{"formula": "ZnCaBaAs2", "sg": "Cmc2_1", "xc": "LDA", "calculated bandgap energy [eV]": 0.44}
{"formula": "Pt2MgCaSi2", "sg": "P-3m1", "xc": "r²SCAN", "elastic shear modulus [GPa]": 45.8, "Young's modulus (Y) [GPa]": 120, "Poisson's ratio": 0.31, "ρ_calc [g/cm^3]": 7.83, "inverse volume compressibility [GPa]": 94.8, "AU": 0.83}
{"formula": "BiSr4NTe", "sg": "I4mm", "case": "conduction-band electrons", "xc": "HSE06 with spin–orbit coupling", "300 K Seebeck coefficient when doped to 1e+18 carriers per cubic centimeter [uV/K]": -360, "300 K Seebeck coefficient when doped to 1e+19 carriers per cubic centimeter [uV/K]": -175, "300 K Seebeck coefficient when doped to 1e+20 carriers per cubic centimeter [uV/K]": -53}
{"formula": "wurtzite GaN", "case": "Sb_{Ga}", "xc": "HSE06", "remark": "further charges may be stable", "free-to-bound emission linewidth at 300 K (hole capture in charge state +1) [eV]": 0.60}
{"formula": "KVS2", "sg": "R3m", "xc": "PET-OMat-S (machine-learned potential)", "bulk modulus B0 [GPa]": 56}
{"formula": "Ba5As2OSe", "sg": "Cmc2_1", "xc": "HSE06", "calculated bandgap energy [eV]": 1.14}
{"formula": "V2PdCu", "sg": "P4/mmm", "case": "on the lattice of V2NiCu", "xc": "PBEsol", "calculated bandgap energy [eV]": 0.00}
{"formula": "trigonal K2GeF6", "case": "Cl_{F}, defect formation energy minimized over growth conditions", "xc": "r2SCAN with HSE06 band edges", "remark": "further charges may be stable", "midgap formation energy [eV]": 0.81}
{"formula": "COSe", "sg": "R3m", "case": "+3% isotropic strain within the (10-10) plane", "xc": "TASK", "calculated minimum direct band gap [eV]": 5.443}
{"formula": "Na3LiTe2", "sg": "P-4m2", "xc": "LDA (VWN)", "direction-averaged hole mass mh (harmonic mean) [mₑ]": 0.585}
{"formula": "C17H10Br2O4S", "sg": "P-1", "xc": "r²SCAN", "r2SCAN band gap without spin-orbit coupling [eV]": 3.01}
{"formula": "Cu4Sr2Sb3As", "sg": "P-4m2", "xc": "r²SCAN", "plasma energy ħω_p [eV]": 4.38, "rms electron group velocity at EF [×10⁵ m/s]": 6.98, "ρλ [×10⁻¹⁶ Ω m²]": 19.5, "plasma frequency along the direction where it is lowest [eV]": 2.24, "maximum Drude plasma frequency [eV]": 5.12, "electrical resistivity times electron mean free path (ρ·λ) for transport along the best axis [×10⁻¹⁶ Ω m²]": 14.6}